| Crystal | Symmetry | Case | Method | Remark | Pairwise interaction energy ΔE_int (positive = repulsive) [eV] |
|---|---|---|---|---|---|
| GaAl3B4CN7 | P1 | close pair | PET-OMat-S+D3(BJ) (machine-learned potential) | doubtful: the cells may differ in a second way, such as a distortion that only some of them made, so their differences needn't come from the stated change | -3.748 |